DFT results

BEEF-vdW run on intermetallic BaIrGa2 (space group Cmmm, No. 65) (remark: doubtful: it includes the strain energy of another functional's geometry) finished: total-energy difference E − E_Cmcm = 68.29 meV atom⁻¹